First-principles data

r²SCAN run on Ba2CdAmO6 [#225] finished: Vzz at the Ba nucleus = 1.30 ×10²¹ V/m², electric field gradient asymmetry η at the barium nucleus = 0.00, abs(CQ) for Ba = 7.44 MHz, highest Ba NQR frequency = 3.72 MHz, Vzz at the Cd nucleus = -4.54 ×10²¹ V/m², electric field gradient asymmetry η at the cadmium nucleus = 0.00
r²SCAN+SOC run on Y3Mg4Al2 [#12] finished: formation energy = -0.2 eV atom⁻¹
r²SCAN0 run on Cs4Ge(P2Se6)2 [Pca21] finished: calculated Eg^dir = 3.33 eV
r²SCAN+U run on alpha-iron(III) oxide-hydroxide (001), H termination above half a layer of O, half a layer of O and Fe finished: specific surface energy = 1.2 J m-2 [measured: FeO(OH) (lepidocrocite (γ), Cmcm): mean surface energy = 0.62 J/m² (surface enthalpy, unhydrated surface)]
r²SCAN run on Ce2NbReN6 [#14] finished: Drude plasma frequency = 2.62 eV, square root of the mean-square Fermi velocity = 2.49 ×10⁵ m/s, ρ0 × λ = 19.7 ×10⁻¹⁶ Ω m², lowest Drude plasma frequency = 2.36 eV, highest plasma frequency ωp in any direction = 2.77 eV, ρλ product along the best axis = 17.9 ×10⁻¹⁶ Ω m²
r²SCAN run on BaCu3Al2 [#63] finished: abs(CQ) for Al = 2.76 MHz, highest Al NQR frequency = 0.813 MHz
r²SCAN run on BaZnGa2Ge [#44] finished: Im ε_inter at ħω = 0.5 eV = 60, Im ε_inter at ħω = 0.75 eV = 31, Im ε_inter at ħω = 1 eV = 22, Im ε_inter at ħω = 1.25 eV = 22, Im ε_inter at ħω = 1.5 eV = 25, Im ε_inter at ħω = 2 eV = 24
r²SCAN+D3(BJ)-ATM run on In4GaP5 [#82], -3% uniaxial deformation along [100] finished: strain-induced change in total energy = 5.139 meV per atom, uniaxial normal stress (compression negative) = -2.188 GPa
r²SCAN+U run on VP4O12 [#4] finished: electron mass 3° off the a-axis = 11 m₀
r²SCAN run on Fe5Al3 [#65] finished: closest Fe–Al contact distance = 2.51 Å, Fe–Fe nearest-neighbor distance = 2.55 Å
r²SCAN run on Cs2Be3S4 [Ibam] finished: formation energy = -1.3 eV atom⁻¹
r²SCAN run on Y3Ag3TeS8 [#166] finished: modulus of rigidity = 17.2 GPa, Young's modulus E = 47.1 GPa, Poisson's ratio ν = 0.37, volumetric mass density = 4.73 g/cm³, modulus of hydrostatic compression = 57.4 GPa, universal elastic anisotropy index = 4.2
Boltzmann equation in the hybrid HSE06 run on Mg2VO3 [#164] (remark: without scattering by spins) finished: ratio of the largest to the smallest principal lattice thermal conductivity at 300 K calculated with the HSE06 hybrid functional = 1.35, κL along the lowest-κL direction (HSE06, 300 K) = 23.76 W/(m K), mean phonon thermal conductivity at 300 K from Boltzmann transport with the HSE06 hybrid functional = 29.35 W/(m K)
r²SCAN run on BaCuSi2P3 [#11] (remark: without LO-TO splitting) finished: highest Γ-point phonon frequency = 516 cm⁻¹
r²SCAN run on La2ScTaO7 [#74] finished: second-order elastic constant C11 = 273 GPa, second-order elastic constant C12 = 106 GPa, second-order elastic constant C13 = 112 GPa, second-order elastic constant C22 = 323 GPa, second-order elastic constant C23 = 117 GPa, second-order elastic constant C33 = 278 GPa
r²SCAN with HSE06 band edges run on C3A [#139], aluminum vacancy (V_Al) finished: trap level Et − Ev (-2/-3) = 1.38 eV, trap depth Ec − Et (-2/-3) = 2.83 eV